Computed values

Within r²SCAN, Ti₆C₃ON₂ (C2/m) is found to have an interband ε2 (0.5 eV) of 66, an interband ε2 (0.75 eV) of 40, an interband ε2 (1 eV) of 16, an interband ε2 (1.25 eV) of 11, an interband ε2 (1.5 eV) of 8.1 and an interband ε2 (2 eV) of 6.1.

Within PBEsol, a sheet of NbCoTe2 (Cmce) (2 layers) is found to have a work function of 4.3 eV.

Th₂Au (I4/mcm) was studied in r2SCAN+rVV10, where its elongation of the equilibrium shape equals 1, its flatness of the equilibrium shape equals 1.05, its mean surface energy of the equilibrium shape equals 1.41 J/m², its formation energy of a 5 nm particle equals -0.146 eV per atom, its sphericity of the equilibrium shape equals 0.96 and its share of the equilibrium shape on {001} equals 5.1 %.

Within r²SCAN, AlB₂P₃ (P3m1) (at 10 GPa) is found to have a volume of 13 Å³/atom.